| crystal | space group | functional | result |
|---|---|---|---|
| Sc2NbRu3 | Cmmm | r²SCAN | unit cell volume (12 atoms) 193.3 Å³ |
| Fe2Ge3 | P-4c2 | B3LYP | unit cell volume (20 atoms) 310.2 Å³ |